| formula | space group | system | theory | result |
|---|---|---|---|---|
| LaNiO3 | R-3c | wavelength: 555, thickness: 200 | PBEsol | yellowness (b*) 29; chroma C* 29; fraction of incident solar radiation absorbed by a flat surface 55 %; visible light transmission (VLT) at 200 nm film thickness 0.00 %; spectral bandwidth of optical hyperbolicity 0.00 eV; reflectivity difference ΔR between polarisations at λ = 555 nm 2 points |
| Pt₂InGa | Pmmn | wavelength: 920, thickness: 10 | r²SCAN | yellowness (b*) 2; chroma C* 2; fraction of incident solar radiation absorbed by a flat surface 38 %; visible light transmission (VLT) at 10 nm film thickness 29 %; spectral bandwidth of optical hyperbolicity 0.00 eV; reflectivity difference ΔR between polarisations at λ = 920 nm 30 points |